First-principles data

We ran HSE on AuPd4Ba2P3 [P-4m2] and found that its cell volume (10 atoms) is 198.4 Å³. We ran r²SCAN on Pb4Y10C3 [I4/mmm] and found that its cell volume (Z = 2) is 845.2 Å³ and its volume per atom is 24.86 Å³. When MnNi3 [I4/mmm] is calculated with GGA-PBEsol, the cell volume is 172.0 Å³, the number of atoms in the cell is 16 and the volume per atom is 10.75 Å³. We ran r²SCAN+rVV10 on GeClI [Pnma] and found that its cell volume (Z = 4) is 361.9 Å³.